Compound, Space group, Theory, Result
AsAuCaEu, F-43m, r²SCAN, cell volume (Z = 4) 393.9 Å³; volume per atom 24.62 Å³
BiLiO2, P4mm, vdW-DF2, volume of the unit cell (Z = 1) 63.48 Å³
B3Cr, R-3m, LAK, "unit cell volume (hexagonal axes, 24 atoms) 193.1 Å³; volume per atom 8.044 Å³"
Ac2O5Ra2, Cmce, HSE, unit-cell volume (Z = 4) 690.8 Å³
luzonite Ga3AlAs4, P-43m, GFN1-xTB (tight binding), unit cell volume 187.2 Å³; number of formula units Z 1
Mn3Pd2Au, P4/mmm, r²SCAN, unit cell volume (6 atoms) 91.62 Å³; volume per atom 15.27 Å³
AlB4V, Pmmm, revPBE, cell volume (Z = 1) 48.66 Å³
Lu14O47Si14, P1, r²SCAN, cell volume V 963.8 Å³; number of atoms in the cell 75; volume per atom 12.85 Å³